First-principles data

formula  space group  system  functional  result
Am₂O₂At  C2/m  -  DFT (r2SCAN)  magnetisation μ_0M 1.30 T; spin polarisation at the Fermi level 100 %
Na2BeF4  P21/c  -  DFT (r2SCAN)  magnetic moment 0.0 μB per atom
Rb₂WCl₆ (001) surface  C2/m  terminated by RbCl₃ over W, from the bulk band edges  r2SCAN+U+rVV10  E_vac − E_CBM 4.4 eV
Hg2OCl  C2/c  -  DFT (r2SCAN)  one-dimensional r.m.s. amplitude of vibration of mercury atoms at 298 K 0.123 Å; one-dimensional r.m.s. amplitude of vibration of oxygen atoms at 298 K 0.112 Å; one-dimensional r.m.s. amplitude of vibration of chlorine atoms at 298 K 0.142 Å